DFT results

Compound & Space group & Method & N_V (300 K) [cm^-3] & Splitting between the top valence band and the next same-spin band [eV] & ΔE to VB top of opposite spin [eV] \\
\hline
KSnVCl6 & P312 & r²SCAN+U+rVV10 & 6.2e+19 & 0.76 & 0.51 \\